r2SCAN+rVV10 gives cubic MgSe(100) on orthorhombic Li$_{2}$PdO$_{2}$(001) a work of separation of 0.940 J/m², a shortest distance across of 2.20 Å and an interface dipole of 1.87 eV. r2SCAN+rVV10 gives P-421m AgYTe2(001) on Cmcm Ca3VN3(100) a work of separation of 0.89 J/m², a shortest distance across of 2.18 Å and an interface dipole of 2.12 eV. r2SCAN+rVV10 gives monoclinic Al$_{2}$O$_{3}$(100) on cubic GaP(110) a work of separation of 0.335 J/m², a shortest distance across of 2.99 Å and an interface dipole of 0.385 eV. r2SCAN+rVV10 gives a Li(110)/ZrN(001) (rock salt structure) stack a work of separation of 1.60 J/m², a work of adhesion (at most twice the metal's surface energy) of 1.10 J/m², a contact angle of 0 degrees and a spacing of 2.29 Å.